Calculated properties

Within r²SCAN, Co3Al2B2 [Cmmm] is found to have a unit-cell volume (Z = 2) of 135.2 Å³.
GaB2PAs2 [P3m1] was studied in LDA, where its unit cell volume (Z = 1) equals 93.12 Å³ and its volume per atom equals 15.52 Å³.
L12 NbRu3 was studied in PET-OMat-S (machine-learned potential), where its conventional cell volume (4 atoms) equals 59.35 Å³.
Within PBE, calcium nitride chloride [P-3m1] is found to have a cell volume V of 78.01 Å³ and a number of formula units Z of 1.
Within PBE, Hf3TiN4 [Pm-3m] is found to have a cell volume V of 90.65 Å³ and a number of atoms in the cell of 8.
Within PBE, Ti2SiGe [Pmmm] is found to have a volume of the conventional unit cell of 61.82 Å³ and a number of formula units Z of 1.
Li2Ge2TeSe2 [R-3m] was studied in r2SCAN+rVV10, where its unit cell volume (hexagonal axes) equals 454.6 Å³ and its number of formula units Z equals 3.
SnGe2Si2 [Cm] was studied in SevenNet-0 (machine-learned potential), where its cell volume equals 486.9 Å³ and its number of formula units Z equals 4.
Within r2SCAN+rVV10, MgBe2Te3 [Cmc2_1] is found to have a conventional cell volume (24 atoms) of 616.1 Å³ and a volume per atom of 25.67 Å³.
Within r2SCAN+rVV10, CdF2·H2O [C2] is found to have a unit cell volume of 250.3 Å³, a number of formula units Z of 4 and a volume per atom of 10.43 Å³.
TmBi2Se4Br [P4/mmm] was studied in MACE-MPA-0 (machine-learned potential), where its unit cell volume (Z = 1) equals 233.6 Å³.
AuAg4 [Immm] was studied in SCAN+rVV10, where its cell volume V (10 atoms) equals 168.2 Å³.